- SnGe2Se3 in P4/mmm: DFT-PBEsol unit cell volume (12 atoms) 278.6 Å³
- Sr2ZnSeO6 in Fm-3m: DFT-r2SCAN conventional cell volume 465.6 Å³, number of atoms in the cell 40
- triclinic Cr6O11 in P-1, no. 2: DFT-HSE06 cell volume V 325.4 Å³, number of formula units Z 2, volume per atom 9.570 Å³
- monoclinic PbCdI2Br2 in C2/m, no. 12: r2SCAN+rVV10 unit-cell volume 428.4 Å³, number of formula units Z 2
- rhombohedral RbZn2(BO3)Cl2 in R32, no. 155: DFT-HSE06 unit cell volume (hexagonal axes) 596.4 Å³, number of atoms in the cell 27, volume per atom 22.09 Å³
- monoclinic Pb4Sn2SeSTe4 in Cm, no. 8: DFT-r2SCAN (remark: doubtful: the cells may differ in a second way, such as a distortion that only some of them made, so their differences needn't come from the stated change) unit-cell volume 774.5 Å³, number of formula units Z 2
- HfZrTa2Sn2 in I4mm: DFT-r2SCAN unit cell volume (12 atoms) 251.6 Å³
- monoclinic PdAu in Cm, no. 8: EAM (force field) volume of the conventional unit cell 253.8 Å³, number of atoms in the cell 16
- trigonal Ga4TeSe2S in P3m1, no. 156: rev-vdW-DF2 unit cell volume 205.0 Å³, number of formula units Z 1, volume per atom 25.63 Å³
- rhombohedral FeSbF6 in R-3, no. 148: r2SCAN+U unit cell volume (hexagonal axes) 359.3 Å³, number of formula units Z 3
- rhombohedral K4AgU3S8 in R-3m, no. 166: r2SCAN+rVV10 unit cell volume (hexagonal axes, Z = 3) 1243 Å³, volume per atom 25.90 Å³
- orthorhombic YScN2 in Pmmm, no. 47: DFT-PBEsol cell volume V (12 atoms) 153.2 Å³, volume per atom 12.77 Å³
- La4RuAu3 in Pmm2: r2SCAN+SOC unit cell volume (8 atoms) 212.3 Å³
- C49-TiSi2: DFT-PBEsol cell volume V 167.1 Å³, number of atoms in the cell 12
- rhombohedral BaGa2GeO6 in R-3, no. 148: DFT-r2SCAN volume of the conventional unit cell (hexagonal axes, 30 atoms) 416.8 Å³, volume per atom 13.89 Å³
- triclinic C10H5Cl2NO2 in P-1, no. 2: HSE06+D3 unit cell volume 470.3 Å³, number of formula units Z 2